DFT results

TaAuCu2Te4 in P-42m, #111, temperature: 900, bands: hse06, carriers: electrons, doping: 19 / AMSET without the carriers' screening of phonons (r2SCAN's bands fitted to HSE06's, with spin-orbit coupling) / mobility of electrons at 900 K by AMSET: 25 cm²/(V s) / mobility of electrons at 900 K by AMSET along the second-best axis: 29 cm²/(V s) / share of polar phonons in the pure crystal's scattering of electrons at 900 K: 81 % / rate at which polar phonons scatter electrons in the pure crystal at 900 K: 41.5 per ps / mobility with 10¹⁹ electrons per cm³ at 900 K by AMSET: 18 cm²/(V s) / conductivity with 10¹⁹ electrons per cm³ at 900 K by AMSET: 29 S/cm